Simulation summary

Formula & Space group & System & Method & Result \\
\hline
Sr2PtP2 & C2/m & - & DFT (r2SCAN) & lightness (L*) 64; a* value 2; b* value 0.00; C* 2 \\
ordered PdNi$_{2}$Zn$_{2.5}$Cd$_{0.5}$ & No. 139 & - & DFT-PBEsol & longitudinal wave speed c$_{L}$ in a polycrystal 4.973 km/s; speed of sound (shear waves, polycrystal) 2.426 km/s; Debye temperature (elastic) 347.4 K \\
B$_{2}$BiLiO$_{5}$ & No. 15 & - & DFT (r2SCAN) & closest B–O contact distance 1.36 angstrom; closest Li–O contact distance 2.03 angstrom; closest Bi–O contact distance 2.21 angstrom \\
O$_{4}$SrTe & - & slab model of the (100) surface, about 8 Å thick, with Se for the outermost O & HISS & calculated band gap 2.33 eV \\